Computed values

We ran PET-OMAD-S (machine-learned potential) on InAuS2 in No. 115 and found that its lowest ω_opt(Γ) (< 0 if imaginary) is -34.98 cm⁻¹. When beta-mercuric iodide (1 GPa) is calculated with rVV10, the lowest ω_opt(Γ) (< 0 if imaginary) is 13.76 cm⁻¹. We ran PET-OMat-S (machine-learned potential) on Zr2CoSb in P21/m and found that its lowest ω_opt(Γ) (< 0 if imaginary) is 80.50 cm⁻¹. When AgTi in No. 123 is calculated with rev-vdW-DF2, the lowest ω_opt(Γ) (< 0 if imaginary) is 157.0 cm⁻¹. We ran GGA-PBEsol on LaAg4In in Cmmm and found that its lowest ω_opt(Γ) (< 0 if imaginary) is 35.79 cm⁻¹, its electron-phonon interaction constant lambda is 0.375 and its mean free path l_e of conduction electrons at 300 K is 7.205 nm. We ran HSE06 hybrid DFT on Heusler SnPd2Hf and found that its lowest ω_opt(Γ) (< 0 if imaginary) is 93.84 cm⁻¹. We ran SevenNet-l3i5 (machine-learned potential) on magnesium orthostannate in No. 74 and found that its lowest ω_opt(Γ) (< 0 if imaginary) is 100.1 cm⁻¹. When Mg2HgO3 in P2/m is calculated with MACE-MPA-0 (machine-learned potential), the lowest ω_opt(Γ) (< 0 if imaginary) is -118.3 cm⁻¹.